First-principles data

tetragonal CdO$_4$Sn$_3$ (P4mm, #99) by rev-vdW-DF2 => unit cell volume 144.3 Å³, number of atoms in the cell 8
monoclinic Sb$_2$Sc$_2$Se$_3$Te$_3$ (Pm, #6) by PBE+D3(BJ) => cell volume V 507.1 Å³, number of atoms in the cell 20
rhombohedral F$_6$SnSr (R$\bar{3}$m, #166) by DFT-r2SCAN => cell volume V (hexagonal axes, 24 atoms) 330.0 Å³
monoclinic iron dititanate (C2/c, #15) by r2SCAN+U => volume of the unit cell (Z = 4) 345.3 Å³, volume per atom 10.79 Å³
orthorhombic Ge$_3$La$_2$Pt$_2$Si (Amm2, #38) by DFT-r2SCAN => volume of the unit cell 333.0 Å³, number of atoms in the cell 16
trigonal AsMgO$_6$Sb (P312, #149) by DFT-HSE06 => unit cell volume (Z = 1) 97.38 Å³, volume per atom 10.82 Å³
BaGa2O3S (Imm2) by r2SCANh => cell volume 486.9 Å³, number of atoms in the cell 28
Ba2SrCdTe4 (Cmmm) by DFT-r2SCAN => unit cell volume 631.1 Å³, number of atoms in the cell 16, volume per atom 39.44 Å³
orthorhombic C$_2$Mo$_2$NNb (Amm2, #38) by optPBE-vdW => unit cell volume (12 atoms) 128.9 Å³
orthorhombic Au$_4$Ba (Cmcm, #63) by DFT-r2SCAN => volume of the unit cell 487.4 Å³, number of formula units Z 4
monoclinic Se$_3$Sn$_5$Te$_2$ (C2/m, #12) by PET-OMAD-S (machine-learned potential) => unit cell volume 562.9 Å³, number of atoms in the cell 20
413 MAX phase AlN$_3$Ti$_4$ by WC => volume of the unit cell (16 atoms) 178.7 Å³, volume per atom 11.17 Å³
tetragonal strontium hydride bromide (P4/nmm, #129) by rev-vdW-DF2 => unit cell volume 130.0 Å³, number of atoms in the cell 6
half-Heusler NiSiZr by DFT-r2SCAN => cell volume V (Z = 4) 194.4 Å³, volume per atom 16.20 Å³
hexagonal GeLuZn (P6$_3$/mmc, #194) by OFR2 (remark: doubtful: it relaxed to a cell whose proportions differ from the given one's by over 8%) => unit cell volume (6 atoms) 111.9 Å³
hexagonal BCo$_4$Gd (P6/mmm, #191) by DFT-r2SCAN => volume of the conventional unit cell (Z = 2) 149.3 Å³
Zr6Co16Ge7 (Fm-3m) by DFT-r2SCAN => unit cell volume 1550 Å³, number of atoms in the cell 116
monoclinic AsCa$_2$I$_2$Mg$_2$P (P2/m, #10) by DFT-PBEsol => volume of the unit cell (Z = 1) 216.5 Å³, volume per atom 27.07 Å³
HfGe3O8 (C2/m) by DFT-r2SCAN => unit cell volume 242.3 Å³, number of formula units Z 2
monoclinic AlInN$_2$ (Cm, #8) by PET-OMAD-S (machine-learned potential) => unit cell volume 205.1 Å³, number of formula units Z 4
monoclinic As$_3$Cd$_2$I (C2/c, #15) by r2SCAN+D4 => unit-cell volume (24 atoms) 642.2 Å³, volume per atom 26.76 Å³
orthorhombic Cu$_{14}$MoV (Imm2, #44) by PET-OMat-S (machine-learned potential) => unit cell volume (32 atoms) 396.1 Å³
trigonal GeI$_4$MgSb$_2$ (P3m1, #156) by HSE06+D3 => unit cell volume 262.5 Å³, number of atoms in the cell 8
trigonal GeSi$_2$Sn (P3m1, #156) by DFT-r2SCAN => unit-cell volume 96.40 Å³, number of formula units Z 1